Calculations on monoclinic InYS3 in P21/m, No. 11 with r2SCAN, harmonic, at constant volume yield a harmonic heat capacity at 298 K by r2SCAN of 114.5 J/(mol K). Calculations on monoclinic CoBr2·2H2O in C2/m, No. 12 with r2SCAN+U+rVV10 yield an isochoric heat capacity (50 K) of 46.8 J/(mol K), an isochoric heat capacity (100 K) of 88.2 J/(mol K), an isochoric heat capacity (200 K) of 130.5 J/(mol K), an isochoric heat capacity (298 K) of 149.4 J/(mol K), an isochoric heat capacity (600 K) of 172.8 J/(mol K) and an isochoric heat capacity (1000 K) of 188.1 J/(mol K).